Calculated properties

DFT-HSE06 gives Ga8S8Te3Se (space group Pmm2) a volume of the unit cell of 519.0 Å³ and a number of atoms in the cell of 20.
PET-OMat-S (machine-learned potential) gives HfAg2Rb2Te4 (space group C2/m) a volume of the unit cell (Z = 2) of 588.2 Å³ and a volume per atom of 32.68 Å³.
optB88-vdW predicts that wurtzite gallium(III) arsenide has a volume of the unit cell (4 atoms) of 96.84 Å³.
r²SCAN+SOC predicts that ZnLi2GeSe4 (space group I-42m) has a volume of the unit cell of 368.2 Å³, a number of formula units Z of 2 and a volume per atom of 23.01 Å³.
DFT-r2SCAN gives K3F2Br (space group Immm) a volume of the unit cell of 302.5 Å³, a number of formula units Z of 2 and a volume per atom of 25.21 Å³.
AM05 predicts that InCuPtTi (space group F-43m) has a volume of the unit cell (Z = 4) of 248.8 Å³ and a volume per atom of 15.55 Å³.
PET-MAD-S 1.6 (machine-learned potential) gives Sn4SiGe3 (space group Pmm2) a volume of the unit cell of 227.3 Å³ and a number of atoms in the cell of 8.
DFT (LDA) predicts that ZnPt2ScSr (space group F222) has a volume of the unit cell of 402.5 Å³, a number of formula units Z of 4 and a volume per atom of 20.12 Å³.
PET-OMat-S (machine-learned potential) gives GaCoW2 (space group Fm-3m) a volume of the unit cell (Z = 4) of 229.0 Å³.
DFT-r2SCAN predicts that diyttrium carbide electride (space group R-3m) has a volume of the unit cell (hexagonal axes) of 208.4 Å³ and a number of formula units Z of 3.
r²SCAN+U gives ScZrVF9 (space group P2/m) a volume of the unit cell of 220.6 Å³, a number of atoms in the cell of 12 and a volume per atom of 18.38 Å³.
DFT-r2SCAN predicts that ZnBi2O6 (space group P4_2/mnm) has a volume of the unit cell of 230.4 Å³ and a number of atoms in the cell of 18.
rev-vdW-DF2 predicts that CuGe2SnO5 (space group P3m1) has a volume of the unit cell (Z = 1) of 132.8 Å³ and a volume per atom of 14.76 Å³.
LAK gives TiHfPb2O6 (space group Amm2) a volume of the unit cell of 276.6 Å³, a number of formula units Z of 2 and a volume per atom of 13.83 Å³.
r²SCAN+U+rVV10 gives Fe2Bi2O5 (space group Pnma) a volume of the unit cell (36 atoms) of 494.3 Å³ and a volume per atom of 13.73 Å³.
PET-OMat-S (machine-learned potential) gives NaAgClBr (space group P3m1) a volume of the unit cell (Z = 1) of 124.8 Å³.
PBE+D3(BJ) predicts that Bi2MnTe4 (space group R-3m) has a volume of the unit cell (hexagonal axes) of 640.5 Å³, a number of formula units Z of 3 and a volume per atom of 30.50 Å³.
vdW-DF-C09 gives InCuY (space group P6_3/mmc) a volume of the unit cell of 124.1 Å³ and a number of atoms in the cell of 6.
DFT (LDA) predicts that BeMoO4 (space group F-43m) has a volume of the unit cell (Z = 4) of 457.3 Å³.
DFT-PBEsol gives Cu7AuO4 (space group P2/m) a volume of the unit cell of 158.1 Å³ and a number of atoms in the cell of 12.
DFT-r2SCAN predicts that RhCaLiF6 (space group P-31c) has a volume of the unit cell of 226.4 Å³ and a number of atoms in the cell of 18.
DFT-PBEsol predicts that In3NiRh2 (space group P-3m1) has a volume of the unit cell of 190.5 Å³, a number of atoms in the cell of 12 and a volume per atom of 15.87 Å³.
SCAN+rVV10 gives MgSrSSe (space group R3m) a volume of the unit cell (hexagonal axes, 12 atoms) of 282.0 Å³ and a volume per atom of 23.50 Å³.
DFT-PBEsol gives Si4Ge3C (space group P-43m) a volume of the unit cell (Z = 1) of 143.4 Å³.
MACE-MPA-0 (machine-learned potential) gives NiLaSi (space group I4_1md) a volume of the unit cell (12 atoms) of 246.5 Å³ and a volume per atom of 20.54 Å³.
PET-MAD-S 1.6 (machine-learned potential) gives W4V5 (space group P-3m1) a volume of the unit cell (Z = 1) of 130.9 Å³ and a volume per atom of 14.55 Å³.
DFT-PBE predicts that marcasite iron ditelluride (space group Pnnm) has a volume of the unit cell (Z = 2) of 128.2 Å³.
r²SCAN+D4 gives AlMo3Si2ON8H3 (space group Cm) a volume of the unit cell of 340.9 Å³ and a number of formula units Z of 2.
r²SCAN+rVV10 predicts that Mn3As2 (space group Ibam) has a volume of the unit cell (20 atoms) of 407.0 Å³.
PET-MAD-S 1.6 (machine-learned potential) predicts that Hg2Li2RbCsTe4 (space group Cmm2) has a volume of the unit cell of 721.4 Å³ and a number of atoms in the cell of 20.
DFT-r2SCAN predicts that YSeS (space group P2_1/c) has a volume of the unit cell (Z = 4) of 262.1 Å³.
r²SCAN+D3(BJ)-ATM predicts that TiMoSi4 (space group C2/m) has a volume of the unit cell (Z = 2) of 162.5 Å³.